| Formula | Symmetry | Functional | Result |
|---|---|---|---|
| GaAlNSb | Cm | PET-MAD-S 1.6 (machine-learned potential) | conventional cell volume 294.0 Å³; number of atoms in the cell 16 |
| Mo-Al compound MoAl<sub>5</sub> | R-3c, No. 167 | PET-OMat-S (machine-learned potential) | cell volume (hexagonal axes, 36 atoms) 555.2 Å³ |
| Sr<sub>2</sub>CrOsO<sub>6</sub> (strontium chromium osmium oxide) | P-3m1, No. 164 | r2SCAN+U | cell volume 368.4 Å³; number of atoms in the cell 30; volume per atom 12.28 Å³ |
| Mn-Co-Cu-Al compound Mn<sub>3</sub>CoCu<sub>2</sub>Al<sub>6</sub> | P4/mmm, No. 123 | SevenNet-0 (machine-learned potential) | conventional cell volume 154.8 Å³; number of atoms in the cell 12 |
| SnGeS<sub>4</sub> | Cmmm, No. 65 | LAK | cell volume V (12 atoms) 268.3 Å³ |
| CaC2-type lutetium dicarbide | I4/mmm, No. 139 | r2SCAN meta-GGA | unit cell volume (6 atoms) 76.19 Å³; volume per atom 12.70 Å³ |
| GeSbSe<sub>4</sub> | P-1, No. 2 | r2SCAN+rVV10 | volume of the conventional unit cell 2038 Å³; number of formula units Z 12 |
| In<sub>3</sub>AlN<sub>4</sub> (indium aluminum nitride) | I-42m, No. 121 | r2SCAN meta-GGA | unit cell volume 225.6 Å³; number of formula units Z 2; volume per atom 14.10 Å³ |
| rock-salt SrO | Fm-3m | SG4 | volume of the conventional unit cell 135.8 Å³; number of atoms in the cell 8 |
| LaEuVPO<sub>8</sub> | I-4m2, No. 119 | PET-OMat-S (machine-learned potential) | unit-cell volume 350.3 Å³; number of formula units Z 2 |
| HgZn3STe3 | R3m | r2SCAN+rVV10 | unit cell volume (hexagonal axes) 657.0 Å³; number of formula units Z 3; volume per atom 27.38 Å³ |
| ZnCdHg<sub>3</sub>STe<sub>4</sub> | Cm, No. 8 | DFT (PBEsol) | volume of the unit cell (40 atoms) 1248 Å³ |
| Zn<sub>2</sub>SnSiSbAs<sub>3</sub> | P1, No. 1 | HISS+SOC | volume of the conventional unit cell (8 atoms) 196.0 Å³ |
| W<sub>9</sub>C (tungsten carbide) | P4/mnc, No. 128 | r2SCAN meta-GGA | unit cell volume 301.4 Å³; number of atoms in the cell 20 |
| Na<sub>5</sub>Al<sub>32</sub>Ge<sub>4</sub> (sodium aluminum germanide) | P4mm, No. 99 | r2SCAN+rVV10 | unit cell volume 733.5 Å³; number of formula units Z 1 |
| Ti4SnS5Se5 | P3m1 | rVV10 | cell volume V 329.6 Å³; number of atoms in the cell 15 |